DFT results

We ran r²SCAN+U on Cu2MoO5 (P21/c, monoclinic) and found that its ρ_calc is 4.68 g/cm^3 and its energy relative to competing phases is 35 meV per atom.
We ran r²SCAN+rVV10 on Im-3m W(110) on R-3m Sb2Te3(0001) and found that its shortest interatomic distance across the interface is 2.65 Å and its interface dipole potential is 0.635 eV.
When foordite (tin niobate) is calculated with DFT-r2SCAN, the thermal expansion coefficient along the a axis at 300 K is 6.9 ppm/K, the b-axis CTE at 300 K is 1.1 ppm/K and the coefficient of thermal expansion (CTE) in the c direction at 300 K is 8.9 ppm/K.
We ran DD-RSH-CAM on an O vacancy defect (VO) in Ba2TiSnO6 (Fm-3m, cubic) and found that its E(0/2+) - E_VBM is 3.29 eV and its E_CBM - E(0/2+) is 2.29 eV.